[AMSET without the carriers' screening of phonons (r2SCAN's bands fitted to HSE06's, with spin-orbit coupling)] CdI2-type MgBr₂ in P-3m1: share of polar phonons in the pure crystal's scattering of holes at 600 K = 94 %, ratio of the best axis's peak power factor with holes at 600 K by AMSET to the worst axis's at that doping = 1.4, peak power factor with holes at 600 K by AMSET along the best axis = 3.1 μW/(cm K²), conductivity with 10¹⁹ holes per cm³ at 600 K by AMSET = 3 S/cm, mobility with 10¹⁹ holes per cm³ at 600 K by AMSET = 2 cm²/(V s)
[AMSET without the carriers' screening of phonons (r2SCAN's bands fitted to HSE06's, with spin-orbit coupling)] Tl2CuCdScTe4 in Cm: share of polar phonons in the pure crystal's scattering of holes at 600 K = 97 %, ratio of the best axis's peak power factor with holes at 600 K by AMSET to the worst axis's at that doping = 11.4, peak power factor with holes at 600 K by AMSET along the best axis = 13.7 μW/(cm K²), conductivity with 10¹⁹ holes per cm³ at 600 K by AMSET = 21 S/cm, mobility with 10¹⁹ holes per cm³ at 600 K by AMSET = 13 cm²/(V s)